Computed values

r2SCAN gives rhombohedral RbNa₆SbO₆ (R3̄m, rhombohedral) a volume per atom of 13.9 A^3/atom. r2SCAN gives the (100) surface of K2SrCu(NO2)6 (Fmmm) (ending in N over K2O4, from the bulk band edges) a CBM depth below vacuum of 4.12 eV. r2SCAN predicts that ScAlN2 (P-4m2) (+2% biaxial strain in the (001) plane, other dimensions held) has a mean nearest-neighbour distance of 1.997 Å, a min. Sc–1NN distance of 2.107 Å and a distance from Sc to its farthest first-shell neighbor of 2.107 Å. PBEsol gives orthorhombic Ca₂ThS₄ (Cmmm, orthorhombic) (-1.5% [001] uniaxial strain) a lowest ω_opt(Γ) (< 0 if imaginary) of 59.50 cm-1, an average high-frequency dielectric constant of 5.102 and a long-wavelength index of refraction (isotropic average) of 2.259. r2SCAN predicts that orthorhombic La₂Pd₅Zn₅ (Pmmm, orthorhombic) has an ε_2^inter(3 eV) of 10 and an ε_2^inter(5 eV) of 6.3. r2SCAN gives the (100) surface of Sr2InNbO6 (P21/c) a surface energy σ of 1.27 J/m^2. PBEsol predicts that TiSSe (I212121) has a hole conductivity effective mass (directional harmonic mean) of 0.779 m0. r2SCANh predicts that fcc Ir has a net magnetization of 0.00 Bohr magnetons per atom. r2SCAN+rVV10 gives P-6m2 MoC(11-20) on P21 HfZrO4(10-2) [ferroelectric hafnia (210)] (remark: this method failed a lab check: work of separation) a work of separation (WoS) of 2.07 J/m^2. r2SCAN+U predicts that FeTaO4 (P2/c) has a phonon cutoff frequency of 826 cm-1, a mean vibrational frequency of 377 cm-1, a Debye temperature from the mean phonon frequency of 723 K, a largest phonon band gap of 0 cm-1, an energy of zero-point lattice vibrations of 70.1 meV per atom and a constant-volume specific heat (Cv, 298 K) of 0.373 kJ/(kg K). HSE06 + spin-orbit coupling predicts that CB electrons in monoclinic SrGa₂O₄ (P2₁/c, monoclinic) has a highest power factor normalised by the relaxation time at room temperature of 2.5 ×10¹⁰ W/(m K² s), a highest power factor normalised by the relaxation time at 600 K of 7.0 ×10¹⁰ W/(m K² s) and a highest power factor normalised by the relaxation time at 900 K of 13 ×10¹⁰ W/(m K² s). r2SCAN + spin-orbit coupling gives p-type conduction in monoclinic GaAl₂As₃ (Cc, monoclinic) a Seebeck coefficient S at T = 600 K and doping concentration 1e+18 cm⁻³ of 595 μV/K, a Seebeck coefficient S at T = 600 K and doping concentration 1e+19 cm⁻³ of 398 μV/K, a Seebeck coefficient S at T = 600 K and doping concentration 1e+20 cm⁻³ of 216 μV/K and a Seebeck coefficient S at T = 600 K and doping concentration 1e+21 cm⁻³ of 89 μV/K. r2SCAN predicts that monoclinic LaCe₅N₆ (C2/m, monoclinic) has a magnetic moment at the La site of 0.03 μ_B. r2SCAN predicts that Ca3RhGa3Ge2 (P-62m) has a minimum rhodium–gallium bond distance d_min of 2.69 Å, a minimum gallium–germanium bond distance d_min of 2.73 Å and a minimum calcium–rhodium bond distance d_min of 2.90 Å. r2SCAN gives orthorhombic NpCoC₂ (Amm2, orthorhombic) a maximum ρλ over the transport axes of 94.2 ×10⁻¹⁶ Ω m². r2SCAN gives rhombohedral Li₈InO₆ (R3̄, rhombohedral) an average interband contribution to Im(ε) in the 800–2500 nm range of 2.8. r2SCAN with HSE06 band edges gives Ti_Nb in zeta-Nb₂O₅ a triple donor level (3+/2+) below E_c of 3.02 eV. r2SCAN predicts that orthorhombic Ir₃CuSn₄ (Pmn2₁, orthorhombic) has a theoretical bandgap energy of 0.00 eV. PET-OMat-S (machine-learned potential) predicts that cubic MgTi₂O₄ (Fd3̄m, cubic) has a lowest ω_opt(Γ) (< 0 if imaginary) of 162.0 cm-1. HSE06 predicts that MgVF4 (Cmmm) has a maximum absolute site-projected moment within V spheres of 2.29 μ_B. HSE06 gives Hᵢ in tetragonal BeCdSi₂P₄ (I4̄, tetragonal) a transition level (+/-) above E_v of 1.41 eV and a transition level (+/-) below E_c of 0.65 eV. r2SCAN predicts that a (010)-oriented surface of monoclinic BaF₄ (P2₁/m, monoclinic) (terminated by BaF₄ over BaF₄) has a theoretical band gap at the surface of 1.68 eV. r2SCAN+rVV10 gives orthorhombic BaCuSb₃ (Cmcm, orthorhombic) a CIELAB lightness of 79, an a* (CIELAB colour) of 1, a b* (CIELAB color) of 3 and a chroma in the CIE L*a*b* colour space of 3. r2SCAN+U predicts that tetragonal Fe₂PaWO₈ (I4̄m2, tetragonal) has a ΔE to next VB (same spin) of 0.61 eV. r2SCAN predicts that tetragonal LaRhAu₂ (I4/mmm, tetragonal) has an ω_p of 3.67 eV, a Fermi velocity v_F (rms) of 7.29 ×10⁵ m/s, a product of electrical resistivity ρ and carrier mean free path λ of 27.2 ×10⁻¹⁶ Ω m², a plasma frequency along the direction where it is lowest of 3.66 eV, a largest intraband plasma frequency of 3.69 eV and a resistivity–mean free path product along the best axis of 27.2 ×10⁻¹⁶ Ω m². r2SCAN + spin-orbit coupling predicts that p-type conduction in TiO₂-II (Pbcn, orthorhombic) has a Seebeck coefficient S at T = 900 K and doping concentration 1e+18 cm⁻³ of 844 μV/K, a Seebeck coefficient S at T = 900 K and doping concentration 1e+19 cm⁻³ of 646 μV/K, a Seebeck coefficient S at T = 900 K and doping concentration 1e+20 cm⁻³ of 449 μV/K and a Seebeck coefficient S at T = 900 K and doping concentration 1e+21 cm⁻³ of 259 μV/K. r2SCAN+rVV10 gives tetragonal ZnCN₂ (I4̄m2, tetragonal) a ρ of 3.42 g/cm3, an energy above the convex hull of competing phases of 5 meV per atom and a cohesive energy per atom of 4.91 eV/atom. r2SCAN gives MgZn5Al (Pnma) a theoretical bandgap energy of 0.00 eV. r2SCAN predicts that Pt3In4 (R-3m) has a ρ of 12.70 g/cm3, a mean nearest-neighbour distance of 2.754 Å, an a-axis length of 4.591 Å, a unit-cell parameter c of 22.45 Å and an average distance from the Pt site to the atoms in its nearest-neighbour shell of 2.969 Å. r2SCAN+U gives orthorhombic ZnCoPdO₄ (Imma, orthorhombic) a root mean square displacement (RMSD) of Zn along the crystallographic a axis at 298 K of 0.086 Å, a √⟨u_b²⟩ of Zn at 298 K of 0.072 Å, an rms displacement of Zn along c at 298 K of 0.076 Å, a root mean square displacement (RMSD) of Co along the crystallographic a axis at 298 K of 0.073 Å, a √⟨u_b²⟩ of Co at 298 K of 0.071 Å and an rms displacement of Co along c at 298 K of 0.073 Å. r2SCAN predicts that tetragonal MgVNi₁₄ (P4/mmm, tetragonal) has an EFG V_zz (Mg) of 0.09 ×10²¹ V/m², a Mg-site field-gradient asymmetry parameter of 0.00, a magnitude of the Mg quadrupole coupling constant of 0.441 MHz, a Mg NQR frequency ν_NQR (highest line) of 0.132 MHz, an EFG V_zz (V) of -0.89 ×10²¹ V/m² and a V-site field-gradient asymmetry parameter of 0.00. r2SCAN predicts that hexagonal Ca₃(BO₃)P (P6₃/mmc, hexagonal) (temperature: 300 K) has a frequency ω at which the normalized cumulative κ_L reaches 50% of 81 cm-1 and a frequency ω at which the normalized cumulative κ_L reaches 90% of 219 cm-1.